DFT results

chalcopyrite copper gallium sulfide (I-42d) / AM05 / unit-cell volume (Z = 4) 293.9 Å³
Zr3TaCo8 intermetallic (R3m) / DFT (r2SCAN) / conventional cell volume (hexagonal axes, Z = 3) 491.8 Å³ / volume per atom 13.66 Å³
AlBGa2P4 (P-42m) / DFT (LDA) / volume of the unit cell 140.9 Å³ / number of formula units Z 1 / volume per atom 17.61 Å³
SSe2Zn3 (P3m1) / DFT (r2SCAN) / unit-cell volume 259.7 Å³ / number of formula units Z 2
ScPt2B (scandium platinum boride) (P6222) / DFT (r2SCAN) / unit-cell volume 180.7 Å³ / number of formula units Z 3
SrYAuS3 (Cmcm) / MACE-MPA-0+D3(BJ) (machine-learned potential) / volume of the unit cell 527.5 Å³ / number of atoms in the cell 24
diamond cubic silicon / WC / volume of the conventional unit cell (8 atoms) 161.7 Å³
Be2SSe (P-4m2) / DFT (r2SCAN) / unit cell volume 63.08 Å³ / number of formula units Z 1
rutile tin dioxide / PET-MAD-S 1.6 (machine-learned potential) / conventional cell volume 72.52 Å³ / number of atoms in the cell 6
carbon diselenide (P42/mnm) / HSE06+D3(BJ) / conventional cell volume (6 atoms) 175.5 Å³
Au7Ni2 intermetallic (P-31m) / DFT (PBEsol) / cell volume 141.0 Å³ / number of formula units Z 1
KTh2N3 (potassium thorium nitride) (Immm) / DFT (PBEsol) / volume of the conventional unit cell 212.8 Å³ / number of formula units Z 2
HfGeSn4N8 (Pm) / SCAN / volume of the conventional unit cell 223.1 Å³ / number of atoms in the cell 14
Al4Sb3As (I-42m) / r2SCAN+rVV10 / cell volume (16 atoms) 439.0 Å³ / volume per atom 27.44 Å³
BaCa2MgTe4 (barium calcium magnesium telluride) (Cmcm) / r2SCAN+rVV10 / cell volume (32 atoms) 1096 Å³ / volume per atom 34.25 Å³
spinel magnesium scandium sulfide / r2SCAN+rVV10 / cell volume V 1201 Å³ / number of atoms in the cell 56 / volume per atom 21.44 Å³